At the r2SCAN level, LaPtGa2Al4 in P4/mmm shows an average La Bader charge of 1.42 e, an average Pt Bader charge of -4.46 e, an average Ga Bader charge of -1.78 e and an average Al Bader charge of 1.65 e. At the r2SCAN level, Mn2CoB2 in #65 shows an average Mn Bader charge of 0.76 e, an average Co Bader charge of -0.17 e and an average B Bader charge of -0.67 e. At the r2SCAN level, BaCu(CO3)F2 in #57 shows an average Ba Bader charge of 1.74 e, an average Cu Bader charge of 1.28 e, an average C Bader charge of 2.38 e, an average O Bader charge of -1.28 e and an average F Bader charge of -0.78 e. According to r2SCAN+U, K2Cu3ZrF12 in #5 has an average K Bader charge of 0.94 e, an average Cu Bader charge of 1.45 e, an average Zr Bader charge of 2.86 e and an average F Bader charge of -0.76 e. According to r2SCAN, Ba2Au3GaGe4 in #115 has an average Ba Bader charge of 1.30 e, an average Au Bader charge of -0.85 e, an average Ga Bader charge of 0.11 e and an average Ge Bader charge of -0.04 e. At the r2SCAN level, MgAu2Al2 in #59 shows an average Mg Bader charge of 1.62 e, an average Au Bader charge of -2.48 e and an average Al Bader charge of 1.67 e. At the r2SCAN level, CaCu3Rh4O12 in #204 shows an average Ca Bader charge of 1.63 e, an average Cu Bader charge of 1.28 e, an average Rh Bader charge of 1.56 e and an average O Bader charge of -0.98 e. At the r2SCAN level, Na2CePuS4 in #10 shows an average Na Bader charge of 0.87 e, an average Ce Bader charge of 1.87 e, an average Pu Bader charge of 1.83 e and an average S Bader charge of -1.36 e.